DFT results

We ran r²SCAN on H2 Li2 S1 Se1 in Pm and found that its hole mass (along b) is 0.52 m_e, its hole mass (at 10° from the normal to the ab plane) is 1.7 m_e and its hole mass (at 10° from a) is 2.3 m_e.
When SrIn2Cl4 in C2/m is calculated with r²SCAN+rVV10, the hole mass (at 6° from a) is 0.81 m_e, the hole mass (along b) is 1.9 m_e and the hole mass (at 6° from the normal to the ab plane) is 10 m_e.
When LaMoO$_{4}$F (lanthanum fluoride molybdate) in C2/m is calculated with r²SCAN, the hole mass (at 5° from [101]) is 12 m_e and the hole mass (at 14° from [10−1]) is 22 m_e.
When Cl6 F1 Li4 Mn1 in I-4m2 is calculated with r²SCAN+U, the hole mass (in the ab plane) is 3.7 m_e and the hole mass (along c) is 1.2 m_e.
We ran r²SCAN+rVV10 on Cl4 Cs1 Sb1 in C2/m and found that its hole mass (along b) is 0.90 m_e and its hole mass (along a) is 17 m_e.
When Ce1 K2 O12 W3 in R-3m is calculated with r²SCAN, the hole mass (in the ab plane) is 4.2 m_e and the hole mass (along c) is 1.5 m_e.
We ran r²SCAN+rVV10 on Ca4AsS2Br in I4/mmm and found that its hole mass (in the ab plane) is 0.59 m_e and its hole mass (along c) is 1.1 m_e.
When C18H19NO in P-1 is calculated with r²SCAN+rVV10, the hole mass (at 14° from b) is 7.5 m_e and the hole mass (at 23° from the normal to the bc plane) is 33 m_e.